Computed values

C26H28CoN6O8 (space group P-1) / r2SCAN+rVV10 / spacing between the uppermost valence band and the next one of like spin 0.09 eV / energy separation between the spin-up and spin-down valence-band maxima 0.32 eV
FeTiO3 (space group Cmcm) / r2SCAN+U / spacing between the uppermost valence band and the next one of like spin 0.00 eV
Na4CrIr3S8 (space group R-3m) / r²SCAN / spacing between the uppermost valence band and the next one of like spin 0.00 eV
ReF5 (space group C2/c) / r2SCAN+rVV10 / spacing between the uppermost valence band and the next one of like spin 0.03 eV
C12H8MnN10 (space group P-1) / r2SCAN+rVV10 / spacing between the uppermost valence band and the next one of like spin 0.34 eV
ZnMn4F10 (space group R-3m) / r2SCAN+U / spacing between the uppermost valence band and the next one of like spin 0.00 eV
FrFeCr2O8 (space group P-3) / r2SCAN+U / spacing between the uppermost valence band and the next one of like spin 0.00 eV
RbAgMnCl6 (space group C2) / r2SCAN+U+rVV10 / spacing between the uppermost valence band and the next one of like spin 0.00 eV
PdSnF6 (space group P-31c) / r²SCAN / spacing between the uppermost valence band and the next one of like spin 0.00 eV
UNbO5 (space group P2221) / r2SCAN+U / spacing between the uppermost valence band and the next one of like spin 0.00 eV
K3WF8 (space group Cmc21) / r2SCAN+U / spacing between the uppermost valence band and the next one of like spin 0.00 eV / energy separation between the spin-up and spin-down valence-band maxima 1.07 eV
Fe3OF5 (space group Pmn21) / r2SCAN+U / spacing between the uppermost valence band and the next one of like spin 0.21 eV
elpasolite-type (NH4)2NaFeF6 / r2SCAN+U / spacing between the uppermost valence band and the next one of like spin 0.00 eV
K3Sc2TiTe6 (space group C2/m) / r2SCAN+rVV10 / spacing between the uppermost valence band and the next one of like spin 0.11 eV
KCoHfSe3 (space group P21/m) / r²SCAN / spacing between the uppermost valence band and the next one of like spin 0.29 eV
K3AgMn2Cl8 (space group P-3m1) / r2SCAN+U+rVV10 / spacing between the uppermost valence band and the next one of like spin 0.19 eV
SrCoO3 (space group C2/c) / r2SCAN+U / spacing between the uppermost valence band and the next one of like spin 0.00 eV
Cu2CoSnSe4 (space group I-42m) / r²SCAN / spacing between the uppermost valence band and the next one of like spin 0.15 eV
AcFeTeO6 (space group P-31c) / r2SCAN+U / spacing between the uppermost valence band and the next one of like spin 0.00 eV
C8H24Cl6N2Re (space group Fm-3m) / r2SCAN+rVV10 / spacing between the uppermost valence band and the next one of like spin 0.00 eV / energy separation between the spin-up and spin-down valence-band maxima 1.20 eV
Mn3F8·12H2O (space group P-1) / r2SCAN+U+rVV10 / spacing between the uppermost valence band and the next one of like spin 0.25 eV / energy separation between the spin-up and spin-down valence-band maxima 2.09 eV
MgMn4Ta4Nb4O24 (space group P2) / r2SCAN+U / spacing between the uppermost valence band and the next one of like spin 0.02 eV
Sr2MnGaS5 (space group P1) / r²SCAN / spacing between the uppermost valence band and the next one of like spin 0.01 eV
Gd2WO6 (space group P2/c) / r²SCAN / spacing between the uppermost valence band and the next one of like spin 0.02 eV
Cm3SbO7 (space group Cmcm) / r²SCAN / spacing between the uppermost valence band and the next one of like spin 0.01 eV
La2NiO4 (space group I4/mmm) / r2SCAN+U / spacing between the uppermost valence band and the next one of like spin 0.53 eV
Li3Mn2Cl7 (space group Cmc21) / r2SCAN+U / spacing between the uppermost valence band and the next one of like spin 0.02 eV
Na6RuF12 (space group P-1) / r²SCAN / spacing between the uppermost valence band and the next one of like spin 0.09 eV / energy separation between the spin-up and spin-down valence-band maxima 0.04 eV
LiCmO2 (space group P21/c) / r²SCAN / spacing between the uppermost valence band and the next one of like spin 0.00 eV
Eu2Re6S11 (space group R-3c) / r²SCAN / spacing between the uppermost valence band and the next one of like spin 0.00 eV / energy separation between the spin-up and spin-down valence-band maxima 0.83 eV
Rb4La3PuO8 (space group R-3m) / r²SCAN / spacing between the uppermost valence band and the next one of like spin 0.10 eV / energy separation between the spin-up and spin-down valence-band maxima 2.94 eV
AgMgHg2F8 (space group P-1) / r²SCAN / spacing between the uppermost valence band and the next one of like spin 0.43 eV